{"compound": "Rh4MgSc2Y", "space_group": "R-3m, no. 166", "method": "r2SCAN", "unscreened plasma energy of free electrons [eV]": 4.85, "least unscreened plasma energy over polarisations [eV]": 4.78, "lowest plasmon [eV]": 11.40, "plasmonic quality −ε1/ε2 at 633 nm": 0.51, "sunlight absorbed by an opaque piece [%]": 40, "daylight through a 10 nm film [%]": 40}
{"compound": "Ga3Rh2La", "space_group": "Cmcm, no. 63", "method": "r2SCAN", "unscreened plasma energy of free electrons [eV]": 3.97, "least unscreened plasma energy over polarisations [eV]": 3.66, "lowest plasmon [eV]": 13.96, "plasmonic quality −ε1/ε2 at 633 nm": 0.27, "sunlight absorbed by an opaque piece [%]": 42, "daylight through a 10 nm film [%]": 32}
{"compound": "BiSn3Rh4", "space_group": "Pm, no. 6", "method": "r2SCAN", "unscreened plasma energy of free electrons [eV]": 4.62, "least unscreened plasma energy over polarisations [eV]": 2.84, "lowest plasmon [eV]": 15.43, "plasmonic quality −ε1/ε2 at 633 nm": 0.08, "sunlight absorbed by an opaque piece [%]": 44, "daylight through a 10 nm film [%]": 29}
{"compound": "Mg2PtAu4", "space_group": "I4/mmm", "method": "r2SCAN", "unscreened plasma energy of free electrons [eV]": 3.79, "least unscreened plasma energy over polarisations [eV]": 2.35, "plasmonic quality −ε1/ε2 at 633 nm": 0.55, "sunlight absorbed by an opaque piece [%]": 35, "daylight through a 10 nm film [%]": 25, "width of hyperbolic range [eV]": 0.00}